TiSi₃C₄ (Amm2) by PBEsol -> unit-cell volume (16 atoms) 175.4 Å³